When NaSrBrCl2 in P63mc, hexagonal is calculated with GGA-PBEsol, the unit cell volume is 301.5 Å³ and the number of atoms in the cell is 10.
We ran r²SCAN+rVV10 on Cs2Np2PuTe6 in C2/m, monoclinic and found that its volume of the conventional unit cell is 944.0 Å³, its number of atoms in the cell is 22 and its volume per atom is 42.91 Å³.
We ran r²SCAN on KCu3S2 in P-3m1, trigonal and found that its cell volume V (6 atoms) is 139.7 Å³ and its volume per atom is 23.28 Å³.
We ran r²SCAN on DyRhIn in P-62m, hexagonal and found that its unit-cell volume (9 atoms) is 188.2 Å³ and its volume per atom is 20.91 Å³.
When CrP4 in C2/c is calculated with r²SCAN+rVV10, the unit-cell volume is 307.2 Å³ and the number of atoms in the cell is 20.
We ran PET-OMat-S (machine-learned potential) on L12 Cu3Ag in Pm-3m and found that its unit cell volume (4 atoms) is 53.25 Å³ and its volume per atom is 13.31 Å³.
When SrPt2ZnIn in I-4m2, tetragonal is calculated with optPBE-vdW, the conventional cell volume (10 atoms) is 222.3 Å³.
When TlGaSeTe in P-6m2, hexagonal is calculated with PBE+D3(BJ), the unit cell volume (Z = 2) is 243.7 Å³.
When BaGa2Te4 in P4/nbm is calculated with r²SCAN+rVV10, the unit cell volume (14 atoms) is 485.7 Å³.
We ran MACE-MPA-0 (machine-learned potential) on Pd4Cu5 in I4/mmm and found that its unit-cell volume (Z = 2) is 245.7 Å³.
We ran PET-OMAD-S (machine-learned potential) on ReMoO6 in P6/mmm, hexagonal and found that its unit cell volume is 352.6 Å³ and its number of formula units Z is 3.
When TaSiC2 in R3m, rhombohedral is calculated with GGA-PBEsol, the conventional cell volume (hexagonal axes, 12 atoms) is 146.0 Å³.